Computed values

DFT (r2SCAN) run on Y3PON4 (I4/mcm), (112) surface finished: surface energy = 1.61 J/m2